First-principles data

Mg2Mn2Ti (space group I4/mmm) was studied in DFT (r2SCAN) (remark: doubtful), where its heat of formation equals -0.04 eV atom⁻¹. Within hybrid DFT (HSE06), trigonal NbTi₂SiC₄ (space group P3m1) is found to have a lowest zone-centre optic mode frequency (negative when imaginary) of 84.33 1/cm. A tellurium-on-zinc antisite defect in orthorhombic ZnBeTe₂ (space group Pmn2₁) was studied in r2SCAN+rVV10 with HSE06 band edges, where its (-1/-2) double acceptor level above the valence band equals 1.70 eV and its (-1/-2) double acceptor level below the conduction band equals 0.93 eV. Within r2SCAN+rVV10 shifted to the HSE06 gap, C22H18O6 (space group C2) is found to have an optical absorption edge at 1 μm⁻¹ (direct transitions only) of 3.45 eV, a calculated E_onset − Eg of 0.24 eV, an optical absorption edge at 10 μm⁻¹ (direct transitions only) of 3.62 eV, a 589 nm absorption coefficient due to k-conserving transitions of 0.00 per μm and a photovoltaic efficiency limit of a 0.5 μm film from direct optical transitions of 1.6 %. tetragonal Ni₇Ge₂Si (space group I4/mmm) was studied in DFT (r2SCAN), where its nickel 3d occupation number per atom equals 8.9, its occupied Ni 3d band centre relative to EF equals -2.12 eV, its germanium 4s occupation number per atom equals 1.5, its occupied Ge 4s band centre relative to EF equals -9.83 eV, its germanium 4p occupation number per atom equals 3.2 and its occupied Ge 4p band centre relative to EF equals -4.23 eV. Within DFT (r2SCAN), monoclinic Fe₃Ir₂ (space group C2/m) is found to have a heat of formation of -0.09 eV atom⁻¹. trigonal RbRhTeO₆ (space group P312) was studied in hybrid DFT (HSE06), where its calculated smallest valence-to-conduction band separation at the same k-point equals 1.83 eV. Within DFT (r2SCAN), cubic Y₇In (space group Fm3̄m) is found to have a magnetization M of 0.00 μB/atom.